DFT results

Formula  Space group  System  Method  Result
tetragonal BaPdAuGa$_{2}$  P4/nmm  -  r²SCAN  states at the Fermi level 0.42 per eV per atom
olivine MgFeSiO$_{4}$  -  evaluated at temperature T = 300 K  r²SCAN+U  lattice thermal conductivity (a) 4.5 W/(m K); lattice thermal conductivity (b) 7.3 W/(m K); lattice thermal conductivity (c) 7.9 W/(m K)
NbRh4Pt4  I4/mmm  -  r²SCAN  colour CIELAB (L*) 86; colour CIELAB (a*) -1; colour CIELAB (b*) -1; colour CIELAB (C*) 1
rhombohedral graphite (C)  -  under 4.5 GPa  LDA  lowest optical phonon at the zone centre (negative if imaginary) 815.1 cm⁻¹